crystal, symmetry, case, experiment, method, remark, result
Au₃Zr₄, I4/mmm, -, -, DFT-r2SCAN, -, rigidity modulus 53.2 GPa; elastic modulus 141 GPa; Poisson's ratio σ 0.32; density 11.1 g/cm3; bulk modulus (K) 130 GPa; elastic anisotropy index Aᵁ 0.56
Rb2PbO3, Cmc21, -, -, r2SCAN + spin-orbit coupling, -, valence-band spin-splitting energy 10 meV; energy separation of the spin-split conduction bands 0.00 meV
Bi₂LaO₄Br, P4/mmm, -, -, DFT-r2SCAN, -, E_f -2.15 eV/atom
Mn₂BaO₆, P4/mmm, -, -, DFT-r2SCAN, -, volume 12.2 Å³/atom
FeNbGe (120) surface, Amm2, "outermost layer Nb, subsurface Fe and, on the other side, outermost layer Fe, subsurface Nb", -, DFT-r2SCAN, -, mean surface energy γ 2.14 J/m2; average isotropic surface stress (positive = tensile) 0.0 N/m
bixbyite indium oxide, -, (Hᵢ–Oᵢ) defect complex, -, DFT-HSE06, -, binding energy for (Hᵢ–Oᵢ)⁺ formed from Hᵢ⁺ + Oᵢ⁰ (positive means attraction) 0.15 eV
VAlNaO₄, I4̄, -, -, DFT-PBEsol, -, stiffness matrix element C13 35.54 GPa; stiffness matrix element C33 46.21 GPa; stiffness matrix element C44 21.89 GPa; largest on-site spin moment 0.770 Bohr magnetons; ν_VRH 0.314; polycrystalline longitudinal elastic wave velocity vl 5.019 km s⁻¹
zinc-blende ZnS, F-43m, -, "band gap 3.7 eV (sphalerite, 0 K)", DFT-HSE06, -, calculated VBM–CBM gap 3.38 eV
In₃Pd₂NiMg₃, P6̄2m, -, -, DFT-r2SCAN, "metallic, and in good metals electrons carry most of the heat", Pugh's ratio B/G 2.64; longitudinal speed of sound 4.31 km s⁻¹; transverse acoustic velocity 2.16 km s⁻¹; mean sound velocity vm 2.42 km s⁻¹; characteristic Debye temperature Θ 275 K; lower limit of lattice thermal conductivity 0.70 W/mK
moganite (silica), -, +3% uniaxial strain along [100], unstrained SiO2 (phase not stated): band gap 9.0 eV (indirect), DD-r2SCANH, -, calculated VBM–CBM gap 10.27 eV
InRh₂Fe, Fm3̄m, -, -, DFT-PBEsol, -, volume 14.6 Å³/atom
Ag₅SiO₄, Pnnm, -, -, DFT-r2SCAN, -, shortest Si–O distance 1.64 angstrom; shortest Ag–O distance 2.30 angstrom